Calculated properties

r2SCAN+rVV10 with HSE06 band edges run on YBiSe3 (space group P2_1/m), vanadium-on-Y substitution, in the growth that favours it most finished: formation energy with the Fermi level at midgap = 0.73 eV
r2SCAN with HSE06 band edges run on BaZnGaF7 (space group P2_1/c), point defect V_F, site 4e at 0.02 0.52 0.73, in the growth that favours it most (remark: further charges may be stable) finished: formation energy with the Fermi level at midgap = -0.11 eV
r2SCAN+rVV10 with HSE06 band edges run on 3R-MoTe2 (space group R3m), Te on Mo's site, in the growth that favours it most (remark: further charges may be stable) finished: formation energy with the Fermi level at midgap = 2.83 eV
r2SCAN with HSE06 band edges run on nowackiite (Cu6Zn3As4S12), point defect Se_As, site 9b at 0.16 0.12 1.0, in the growth that favours it most (remark: further charges may be stable) finished: formation energy with the Fermi level at midgap = 1.48 eV
r2SCAN with HSE06 band edges run on MgZnSeS (space group R3m), point defect V_Se, in the growth that favours it most finished: formation energy with the Fermi level at midgap = 2.18 eV
r2SCAN+rVV10 with HSE06 band edges run on wurtzite GaSb (space group P6_3mc), point defect Si_Ga, in the growth that favours it most finished: formation energy with the Fermi level at midgap = 0.89 eV
r2SCAN with HSE06 band edges run on Cs2ZrF6 (space group P-3m1), Sc on Zr's site, in the growth that favours it most (remark: further charges may be stable) finished: formation energy with the Fermi level at midgap = -0.70 eV
r2SCAN with HSE06 band edges run on CoPSe (space group Pbca), Cl on Se's site, in the growth that favours it most (remark: further charges may be stable) finished: formation energy with the Fermi level at midgap = 1.37 eV
r2SCAN with HSE06 band edges run on SrAl4O7 (space group C2/c), point defect V_O, site 4e at 0 0.47 0.25, in the growth that favours it most (remark: further charges may be stable) finished: formation energy with the Fermi level at midgap = 0.35 eV
r2SCAN with HSE06 band edges run on KCu4AsS4 (space group P2_1), point defect Cu_K, in the growth that favours it most (remark: further charges may be stable) finished: formation energy with the Fermi level at midgap = 0.95 eV
r2SCAN+rVV10 with HSE06 band edges run on α-HgS, point defect V_Hg, in the growth that favours it most finished: formation energy with the Fermi level at midgap = 1.39 eV
r2SCAN with HSE06 band edges run on Cu2ZnSiSe2S2 (space group C2), point defect F_Se, in the growth that favours it most finished: formation energy with the Fermi level at midgap = 1.73 eV